Calculated properties

crystal  space group  system  functional  remark  result
monoclinic ZrO<sub>2</sub>  -  F<sub>O</sub>, site multiplicity 4, Wyckoff letter e, coordinates 0.43 0.17 0.66  r2SCAN with HSE06 band edges  further charges may be stable  N<sub>unpaired</sub> (q = +1) 0.00; N<sub>unpaired</sub> (q = 0) 1
Fe2 O9 Te3  Pnma  -  r2SCAN+U  -  cell volume per atom 14.4 Å³/atom
GeSe (100) grown on Cu<sub>3</sub>AsS<sub>4</sub> (010)  -  -  r2SCAN+rVV10  -  work of separation W<sub>sep</sub> 0.35 J/m²; closest atomic contact across the interface 2.47 Å; interface dipole potential step ΔV -0.24 eV
CdGaAlS4  I-4  -  r2SCAN  -  principal EFG component V<sub>zz</sub> at the Cd site 4.33 ×10²¹ V/m²; quadrupole asymmetry parameter for cadmium 0.00; principal EFG component V<sub>zz</sub> at the Ga site -0.71 ×10²¹ V/m²; quadrupole asymmetry parameter for gallium 0.00; absolute value of eQV_zz/h at the gallium nucleus 2.94 MHz; frequency of the uppermost Ga NQR line 1.47 MHz
Ge3 La3 Zn1  Imm2  -  r2SCAN  -  compression modulus 68 GPa
δ-GeS<sub>2</sub>  I4<sub>1</sub>/acd  S<sub>Ge</sub>, under the most favorable growth conditions for the defect  r2SCAN+rVV10 with HSE06 band edges  -  formation energy ΔE<sub>f</sub> with the Fermi level at the center of the bandgap 2.40 eV
C1 Nd7 O10  P-1  -  r2SCAN  -  cell volume per atom 15.6 Å³/atom
ordered CsMg<sub>0.5</sub>Cd<sub>0.5</sub>As  P-4m2  -  r2SCAN+rVV10 shifted to the HSE06 gap  -  calculated onset–gap separation (E<sub>onset</sub> − E<sub>gap</sub>) 0.15 eV; optical absorption edge at 10 μm⁻¹ (direct transitions only) 2.67 eV; linear absorption coefficient (direct transitions, 589 nm) 4.9 per μm; ideal solar cell efficiency η (thickness L = 0.5 μm, direct absorption) 26.3 %
ordered In<sub>4.5</sub>Ga<sub>0.5</sub>Pb  P4/mmm  (010) in-plane biaxial strain of +1.5%  PBEsol  -  cell volume per atom 26.4 Å³/atom
TaMoCo  Ima2  -  r2SCAN  -  shortest Co–Co distance 2.43 Å; minimum molybdenum–cobalt bond distance d<sub>min</sub> 2.56 Å; minimum tantalum–cobalt bond distance d<sub>min</sub> 2.56 Å
Cu6 Nb1 Ti5  Immm  in the unit cell of Ti<sub>5</sub>NbIr<sub>6</sub>  HSE06  -  density of states within about 0.4 eV of the Fermi energy 0.790 states/eV per atom
Ce1 Eu2 O6 Ta1  P2<sub>1</sub>/c  -  r2SCAN+U  -  average Bader volume of Ce 17.5 Å³; average Bader volume of Eu 17.9 Å³; average Bader volume of Ta 9.1 Å³; average Bader volume of O 14.0 Å³